TiZn (Pmma) was studied in r²SCAN, where its mean imaginary dielectric constant ε₂ due to interband transitions at wavelengths of 800 to 2500 nm equals 26.